DFT results

SnGe (P$\bar{6}$m2) was studied in PET-OMat-S (machine-learned potential), where its cell volume V equals 120.1 Å³, its number of formula units Z equals 2 and its volume per atom equals 30.03 Å³. Within r2SCAN, Sn$_{2}$MgY$_{3}$ (Cmcm) is found to have a cell volume V (Z = 4) of 667.4 Å³.